Crystal, Space group, Theory, Result
intermetallic YSn3, "Fm-3m, #225", PW91, conventional cell volume 448.6 Å³; number of formula units Z 4
intermetallic YRuSn2, "Cmcm, #63", r2SCAN meta-GGA, conventional cell volume (Z = 4) 346.1 Å³